Q: What does TM give for LuSbI6 (C2, monoclinic)?
A: The hole mass (harmonic mean over directions) is 1.016 m_e.